Calculated properties

Calculations on ScPdZn4 [F-43m] with r²SCAN yield a lattice constant a of 7.110 Å.
Calculations on BiScIrO6 [P-31c] (at 600 K) with r²SCAN yield a lattice thermal conductivity within one 100 nm grain (a) of 1.4 W/(m K), a lattice thermal conductivity within one 100 nm grain (b) of 1.4 W/(m K) and a lattice thermal conductivity within one 100 nm grain (c) of 1.3 W/(m K).
Calculations on Sn3In3Pd4 [P3m1] with PET-OMat-S (machine-learned potential) yield a shear modulus (Hill average) of 13.68 GPa, a Young's modulus (Hill average) of 38.75 GPa, an elastic constant C11 of 84.70 GPa, an elastic constant C12 of 77.29 GPa, an elastic constant C13 of 64.21 GPa and an elastic constant C33 of 117.0 GPa.
With r2SCAN+rVV10, we obtain for NH4Li(NH3)4PNH2S3·NH3 [P-1] an elastic constant (C45) of -0.7 GPa, an elastic constant (C46) of -1.1 GPa and an elastic constant (C56) of 2.7 GPa.